According to rev-vdW-DF2, W₂VReS₈ in Imm2, no. 44 has a volume of the conventional unit cell of 421.9 Å³ and a number of formula units Z of 2.

According to DFT (LDA), Ta₄W in I4/m, no. 87 has a conventional cell volume of 168.9 Å³ and a number of formula units Z of 2.

At the DFT-PBE level, In₄Al₃GaN₈ in Pm, no. 6 shows a conventional cell volume (16 atoms) of 213.6 Å³.

At the GFN1-xTB (tight binding) level, ordered GaP₀.₂₅As₀.₇₅ in P3m1, no. 156 shows a volume of the conventional unit cell of 189.1 Å³, a number of atoms in the cell of 8 and a volume per atom of 23.64 Å³.

At the DFT-HSE06 level, CaMgAgLa in F4̄3m, no. 216 shows a cell volume V of 465.4 Å³ and a number of atoms in the cell of 16.

At the PET-OMat-S (machine-learned potential) level, Os₃RuP₈ in C2/m, no. 12 shows a unit cell volume (24 atoms) of 357.8 Å³ and a volume per atom of 14.91 Å³.

At the MACE-MPA-0 (machine-learned potential) level, MoAu₂Ag in P4/mmm, no. 123 shows a volume of the unit cell (4 atoms) of 68.45 Å³.

According to r2SCAN+rVV10, LaC6 in Pm-3m has a cell volume of 72.85 Å³ and a number of atoms in the cell of 7.

According to DFT-r2SCAN, BaIr₅B₃ in Fmmm, no. 69 has a volume of the unit cell of 4455 Å³ and a number of atoms in the cell of 288.

According to DFT-r2SCAN, half-Heusler TiPtGe in F4̄3m, no. 216 has a volume of the unit cell of 210.6 Å³ and a number of formula units Z of 4.

According to DFT-r2SCAN, Cs₂NbO₃F in I4mm, no. 107 has a volume of the conventional unit cell of 259.3 Å³, a number of atoms in the cell of 14 and a volume per atom of 18.52 Å³.

According to MACE-MPA-0 (machine-learned potential), Ag₃Al₄ in R3̄m, no. 166 has a unit cell volume (hexagonal axes) of 353.8 Å³ and a number of formula units Z of 3.